DFT-r2SCAN gives monoclinic Sr2PdUO6 in C2/m, #12 an electron effective mass for density of states calculations of 4.7 mₑ, a 300 K effective density of conduction-band states N_C of 2.5e+20 per cm³, an energy difference between the first and second conduction bands of 0.03 eV, a hole effective mass of 2.7 mₑ, a valence-band density-of-states effective mass of 3.9 mₑ and a valence band effective density of states N_v at room temperature of 1.9e+20 per cm³.
DFT-r2SCAN predicts that cubic Y12Ru6Bi in Im-3, #204 has a per-atom electron population of the occupied Bi(6p) states of 3.9 and an occupied Bi 6p band center relative to the Fermi level of -2.88 eV.